Calculated properties

| Crystal | Symmetry | Method | Maximum ρλ over the transport axes [×10⁻¹⁶ Ω m²] |
|---|---|---|---|
| Co2Ir3 | R-3m | r2SCAN | 15.5 |
| Ba3Au3Zn8 | Immm | r2SCAN | 36.1 |
| ZnRu2Ta | P4/mmm | r2SCAN | 18.6 |
| Pd3Ca4 | R-3m | r2SCAN | 23.8 |